6H-silicon carbide
functional: r2SCAN meta-GGA
unit-cell volume: 124.0 Å³
number of atoms in the cell: 12
volume per atom: 10.33 Å³